Q: What does r²SCAN with the gap of HSE06, with independent particles give for orthorhombic SrGa2S4 (space group Fddd)?
A: The extinction coefficient κ of the film at a wavelength of 193 nm is 1.19 and the n_film(193 nm) is 2.89.

Task: estimate the r²SCAN+rVV10 with HSE06 band edges result for Fm-3m LaP(100) on F-43m LiAlGe(100).
Answer: valence band offset (LaP relative to LiAlGe) -0.65 eV and conduction band offset (LaP relative to LiAlGe) -0.90 eV

Task: estimate the r2SCAN meta-GGA result for monoclinic Nb2V2Mo3 (space group C2/m).
Answer: DOS(E_F) 0.73 per eV per atom

Task: estimate the PBE0 result for rhombohedral CuSiPS (space group R3m) (lattice parameters set to CuSiAsS values).
Answer: strong-absorption onset (α = 10 μm⁻¹) 2.686 eV, spectral reflectance at 589 nm 26.81 %, refractive index at 589 nm 3.146, extinction coefficient κ (λ = 589 nm) 0.070, refractive index at 193 nm 2.609 and extinction coefficient κ (λ = 193 nm) 2.199

Q: What does PET-OMat-S (machine-learned potential) give for orthorhombic Fe2NiPd (space group Cmmm)?
A: The formation energy from the elements is -0.02 eV/atom.

Q: What does r2SCAN meta-GGA give for orthorhombic SrLaGe (space group Pnma)?
A: The EFG V_zz (Sr) is -1.41 ×10²¹ V/m², the EFG asymmetry parameter η at the Sr site is 0.65, the unsigned quadrupole coupling constant (QCC) of Sr is 10.4 MHz, the highest Sr NQR frequency is 1.67 MHz, the EFG V_zz (La) is 9.31 ×10²¹ V/m² and the EFG asymmetry parameter η at the La site is 0.40.

Q: What does r²SCAN+rVV10 give for triclinic C11H15N5S (space group P-1)?
A: The energy above the convex hull is 181 meV/atom, the crystal binding energy relative to isolated atoms is 4.65 eV/atom and the crystallographic density D_x is 1.42 g/cm³.

Q: What does HSE06 hybrid DFT give for NaInTeS (space group Cc)?
A: The calculated band gap is 2.44 eV.

Task: estimate the SevenNet-0 (machine-learned potential) result for AlB2-type YB2.
Answer: K_0 148 GPa

Q: What does r²SCAN+rVV10 give for P63/mcm Ti5Si3(0001) on P3121 IrGe4(10-10)?
A: The ideal work of separation is 3.45 J/m2, the shortest distance across the interface is 2.40 Å and the Φ(Ti5Si3) − Φ(IrGe4) is -1.70 eV.

Q: What does N12 give for the V_Mo^× defect in tetragonal Sc2MoGa5 (space group I4mm) (32-atom supercell)?
A: The mean density of states in a window of roughly ±0.4 eV centred on E_F is 0.459 states/eV per atom.

Task: estimate the r2SCAN meta-GGA result for a randomly substituted solid solution of Nb0.238Mo0.762Si2 (space group P6_222).
Answer: energy of mixing 6.3 meV/atom, interaction parameter Ω 0.105 eV per shared site, crystallographic density D_x 6.17 g/cm³ and unit-cell volume increase over the Vegard value -0.1 %